First-principles data

LaCuSi3 (lanthanum copper silicide) [Cmmm]
functional: r2SCAN
distance between nearest silicon atoms: 2.32 angstrom
distance between the nearest copper and silicon atoms: 2.35 angstrom
distance between the nearest lanthanum and silicon atoms: 3.15 angstrom

ordered RbI0.6Br0.4 [C2/m]
functional: r2SCAN+rVV10
energy above the hull (EAH): 7 meV per atom
cohesive energy: 2.96 eV atom⁻¹
calculated density: 3.57 g/cm³
E_form (SOC): -1.803 eV atom⁻¹

AcInTe2 [P21/m]
functional: r2SCAN+SOC
formation energy: -1.31 eV atom⁻¹

YScAs (yttrium scandium arsenide) [P4/nmm]
functional: r2SCAN
mean atomic volume: 22.2 Å³ per atom

Rb3Np3ZrSe8 (rubidium neptunium zirconium selenide) [R-3m]
functional: r2SCAN+rVV10
energy above the hull (EAH): 4 meV per atom
cohesive energy: 4.73 eV atom⁻¹
calculated density: 5.71 g/cm³
E_form (SOC): -1.675 eV atom⁻¹

UBiTe (uranium bismuth telluride) [P4/nmm]
functional: WC
calculated Eg: 0.00 eV

CsLiSO3·2H2O [Cm]
functional: r2SCAN
remark: signs depend on the cell's orientation
second-order nonlinear coefficient d11: -1.20 pm/V
second-order nonlinear coefficient d12: 0.93 pm/V
second-order nonlinear coefficient d32: 0.61 pm/V
second-order nonlinear coefficient d31: -0.44 pm/V
second-order nonlinear coefficient d13: -0.10 pm/V
second-order nonlinear coefficient d33: 0.02 pm/V

K-Ba-Bi compound KBaBi [F-43m]
functional: PET-MAD-S 1.6+D3(BJ) (machine-learned potential)
Hill shear modulus: 10.05 GPa
Young's modulus (Voigt–Reuss–Hill average): 25.68 GPa
elastic tensor component C11: 37.08 GPa
elastic tensor component C12: 10.44 GPa
elastic tensor component C44: 8.31 GPa
Voigt-Reuss-Hill Poisson ratio ν_VRH: 0.278